First-principles data

Within r²SCAN with HSE06 band edges, N on O's site in SrWO4 (space group P4/nbm) (in the growth that favours it most) (remark: further charges may be stable) is found to have a formation energy E_f of the defect with charge +3 for a Fermi level at the top of the valence band of -1.93 eV, a formation energy E_f of the defect with charge +2 for a Fermi level at the top of the valence band of -1.01 eV, a formation energy E_f of the defect with charge 0 for a Fermi level at the top of the valence band of 2.24 eV and a formation energy E_f of the defect with charge -1 for a Fermi level at the top of the valence band of 4.91 eV.
Within r²SCAN with HSE06 band edges, Li on the Sr site in SrCuAs (space group P6₃/mmc) (at the allowed chemical potentials that minimize its formation energy) is found to have a formation energy E_f of the defect with charge 0 for a Fermi level at the top of the valence band of 0.29 eV and a formation energy E_f of the defect with charge -1 for a Fermi level at the top of the valence band of 0.29 eV.
F on the Se site in ordered GeTe₀.₇₅Se₀.₂₅ (space group R3m) (at the allowed chemical potentials that minimize its formation energy) was studied in r²SCAN+rVV10 with HSE06 band edges, where its formation energy E_f of the defect with charge 0 for a Fermi level at the top of the valence band equals 0.89 eV, its formation energy E_f of the defect with charge -2 for a Fermi level at the top of the valence band equals 1.18 eV and its formation energy E_f of the defect with charge -3 for a Fermi level at the top of the valence band equals 1.21 eV.
Within r²SCAN+rVV10 with HSE06 band edges, Sn on the In site in In₂AlAs₃ (space group I4̄m2) (at the allowed chemical potentials that minimize its formation energy) is found to have a formation energy E_f of the defect with charge +1 for a Fermi level at the top of the valence band of -0.56 eV and a formation energy E_f of the defect with charge 0 for a Fermi level at the top of the valence band of 0.56 eV.
Within r²SCAN+rVV10 with HSE06 band edges, F on the S site in WS₂ (space group P6̄m2) (2h position, fractional coordinates 1/3, 2/3, 0.08, in the growth environment where the defect forms most easily) is found to have a formation energy E_f of the defect with charge +1 for a Fermi level at the top of the valence band of 1.07 eV, a formation energy E_f of the defect with charge 0 for a Fermi level at the top of the valence band of 1.83 eV and a formation energy E_f of the defect with charge -1 for a Fermi level at the top of the valence band of 3.24 eV.
Interstitial O in orthorhombic perovskite SrSnO₃ (space group Pnma) (at the allowed chemical potentials that minimize its formation energy) was studied in r²SCAN with HSE06 band edges (remark: further charges may be stable), where its formation energy E_f of the defect with charge +1 for a Fermi level at the top of the valence band equals 2.04 eV, its formation energy E_f of the defect with charge 0 for a Fermi level at the top of the valence band equals 3.02 eV, its formation energy E_f of the defect with charge -1 for a Fermi level at the top of the valence band equals 6.29 eV and its formation energy E_f of the defect with charge -2 for a Fermi level at the top of the valence band equals 9.20 eV.
Within r²SCAN with HSE06 band edges, interstitial O in K₂Zr(BO₃)₂ (space group R3̄m) (at the allowed chemical potentials that minimize its formation energy) is found to have a formation energy E_f of the defect with charge +1 for a Fermi level at the top of the valence band of 2.67 eV, a formation energy E_f of the defect with charge 0 for a Fermi level at the top of the valence band of 2.88 eV, a formation energy E_f of the defect with charge -1 for a Fermi level at the top of the valence band of 5.40 eV and a formation energy E_f of the defect with charge -2 for a Fermi level at the top of the valence band of 7.55 eV.
Within r²SCAN with HSE06 band edges, Mg on the Nd site in PbFCl-type NdSF (at the allowed chemical potentials that minimize its formation energy) (remark: further charges may be stable) is found to have a formation energy E_f of the defect with charge 0 for a Fermi level at the top of the valence band of 2.32 eV and a formation energy E_f of the defect with charge -1 for a Fermi level at the top of the valence band of 2.74 eV.
Sn on the Bi site in rhombohedral BiAlO₃ (space group R3c) (at the allowed chemical potentials that minimize its formation energy) was studied in r²SCAN with HSE06 band edges, where its formation energy E_f of the defect with charge 0 for a Fermi level at the top of the valence band equals 2.29 eV and its formation energy E_f of the defect with charge -1 for a Fermi level at the top of the valence band equals 4.52 eV.
Within r²SCAN+rVV10 with HSE06 band edges, a Br monovacancy in SrThBr₆ (space group Pmma) (Wyckoff 2f, x = 0.25, y = 0.5, z = 0.05, most favourable chemical potentials for this defect) (remark: further charges may be stable) is found to have a formation energy E_f of the defect with charge +1 for a Fermi level at the top of the valence band of -2.67 eV and a formation energy E_f of the defect with charge 0 for a Fermi level at the top of the valence band of 0.46 eV.
Sn on the In site in C₃H₃InO₆ (space group P6₃) (chemical potentials set by the host's decomposition products) was studied in r²SCAN+rVV10 with HSE06 band edges, where its formation energy E_f of the defect with charge +1 for a Fermi level at the top of the valence band equals -2.04 eV, its formation energy E_f of the defect with charge 0 for a Fermi level at the top of the valence band equals 1.93 eV and its formation energy E_f of the defect with charge -1 for a Fermi level at the top of the valence band equals 5.51 eV.
A C monovacancy in C₁₄H₁₃N₅O₅ (space group P1̄) (chemical potentials from equilibrium with the compound's decomposition products, position 2i, (x, y, z) = (0.16, 0.5, 0.23)) was studied in r²SCAN+rVV10 with HSE06 band edges (remark: Its formation energy is below zero at every Fermi level, so either the crystal takes up this defect in bulk, or a competing phase that would limit it isn't listed), where its formation energy E_f of the defect with charge 0 for a Fermi level at the top of the valence band equals -0.24 eV and its formation energy E_f of the defect with charge -1 for a Fermi level at the top of the valence band equals 2.40 eV.